First-principles data

compound & symmetry & functional & result \\
\hline
lanthanum cobalt antimonide La$_{2}$CoSb$_{4}$ & P$\bar{4}$m2, no. 115 & DFT (r2SCAN) & unit cell volume 196.6 Å³; number of atoms in the cell 7; volume per atom 28.08 Å³ \\
HfW3B4 & Pmm2 & DFT (r2SCAN) & cell volume V (Z = 1) 86.81 Å³ \\
BaSbAs & P3m1, no. 156 & DFT (r2SCAN) & unit cell volume (3 atoms) 98.42 Å³ \\
InB$_{2}$P$_{3}$ & R3, no. 146 & DFT (PBE) & unit-cell volume (hexagonal axes) 583.1 Å³; number of atoms in the cell 36 \\
MnPd$_{6}$Au$_{2}$ intermetallic & C2/m, no. 12 & DFT (r2SCAN) & conventional cell volume 279.2 Å³; number of formula units Z 2; volume per atom 15.51 Å³ \\
Cd6S3Se2Te & P-4m2 & BEEF-vdW & conventional cell volume (12 atoms) 354.6 Å³ \\
tantalum titanium silicide TaTiSi$_{2}$ & R$\bar{3}$m, no. 166 & PET-OMat-S (machine-learned potential) & cell volume V (hexagonal axes) 201.2 Å³; number of atoms in the cell 12 \\
LaYPdZn intermetallic & Amm2, no. 38 & optB88-vdW & cell volume V 197.2 Å³; number of formula units Z 2; volume per atom 24.65 Å³ \\
BiAsTeSe2 & R3m & HSEsol & unit cell volume (hexagonal axes, Z = 3) 411.0 Å³; volume per atom 27.40 Å³ \\
CaAuBi & F-43m & r2SCAN+rVV10 & cell volume V (Z = 4) 324.0 Å³; volume per atom 27.00 Å³ \\
gallium iodide GaI$_{3}$ & I222, no. 23 & r2SCAN+D4 & unit cell volume 1348 Å³; number of formula units Z 8 \\
TiVB2 & Pmc21 & DFT (PBEsol) & volume of the unit cell 76.94 Å³; number of atoms in the cell 8; volume per atom 9.618 Å³ \\